Computed values

* GeSiB5 (Cm), (10-1) surface: r2SCAN meta-GGA (remark: may be polar) E_surf 2.17 J/m^2
* GaPb2Sb (I-42d), (101) facet: r2SCAN+rVV10 E_surf 0.54 J/m^2
* SrFe2OS2 (Pmmn), (021) surface, ending in S over FeO, S and Fe: r2SCAN meta-GGA E_surf 0.63 J/m^2
* Li4Ta3TeO12 (P1), (110) surface: r2SCAN meta-GGA E_surf 0.69 J/m^2
* Ca2Pd3Sb2 (C2/m), (100) facet, slab thickness = 9.9 Å: HSE06 hybrid DFT (remark: doubtful: it includes the strain energy of another functional's geometry) E_surf 0.74 J/m^2
* Mg8Bi (I4/mmm), (110) surface, 13.7 Å film: MS-PBEl (remark: doubtful: it includes the strain energy of another functional's geometry) E_surf 0.75 J/m^2
* Ag2HgGeTe4 (I-4), (101) surface: r2SCAN+rVV10 E_surf 0.34 J/m^2
* L10 RhTi, (001) facet, terminated by a half-occupied layer of Ti, with Rh beneath: r2SCAN meta-GGA E_surf 2.53 J/m^2
* ordered CuSe0.5S0.5 (I-42d), (100) facet: r2SCAN meta-GGA E_surf 0.47 J/m^2
* Cu2CdGeSe3S (Cm), (001) surface: r2SCAN meta-GGA (remark: may be polar) E_surf 0.81 J/m^2
* CoIr8 (I4/mmm), (100) facet, slab thickness = 8.0 Å: r2SCAN+rVV10 (remark: doubtful: it includes the strain energy of another functional's geometry) E_surf 3.44 J/m^2
* Ta2Cr2C3 (C2/m), (001) surface: r2SCAN meta-GGA E_surf 2.08 J/m^2